r2SCAN gives Y7Au2Te2 (yttrium gold telluride) (#44) a density of electronic states at ε_F of 0.66 per eV per atom.
r2SCAN gives Ba2AlSn3 (Cm) a modulus of rigidity (G) of 25.3 GPa, an elastic modulus of 62.0 GPa, a lateral contraction ratio ν of 0.22, a density of 5.29 g/cm^3, a bulk modulus under hydrostatic loading of 36.2 GPa and a Ranganathan–Ostoja-Starzewski anisotropy index of 1.1.